Calculated properties

optPBE-vdW run on paramontroseite vanadium dioxide, +1% biaxial strain in the (001) plane finished: net spin moment = 0.33 μB/atom
HSE06 run on In2AlN3 (space group Cmc21, no. 36) finished: calculated lowest direct bandgap = 2.10 eV, density = 6.12 g/cm^3, energy above the lowest-energy combination of other phases = 63 meV atom⁻¹